Simulation summary

Within r2SCAN+rVV10, CsTl2NbSe4 in I222 is found to have a volume of the unit cell (16 atoms) of 559.0 Å³.

Within r2SCAN, Li2 Ra1 Se4 Sn1 in No. 121 is found to have a volume of the conventional unit cell of 453.4 Å³ and a number of formula units Z of 2.

Within r2SCAN, Si1 Ti2 Zn3 in No. 26 is found to have a unit cell volume (Z = 2) of 173.8 Å³.

Within r2SCAN+U+rVV10, Ag2 Co1 Cu1 O4 in No. 10 is found to have a unit-cell volume (Z = 1) of 89.20 Å³.

Within r2SCAN, L21 Fe₂NbAl is found to have a unit cell volume (16 atoms) of 202.7 Å³.

Ge4 S1 Se3 in No. 2 was studied in LDA, where its conventional cell volume equals 331.1 Å³ and its number of atoms in the cell equals 16.

Within r2SCAN, Au3 Co1 Pb4 Y4 in No. 215 is found to have a conventional cell volume (12 atoms) of 306.5 Å³ and a volume per atom of 25.54 Å³.

Co1 Ru7 in No. 38 was studied in GFN1-xTB (tight binding), where its unit cell volume equals 216.8 Å³ and its number of atoms in the cell equals 16.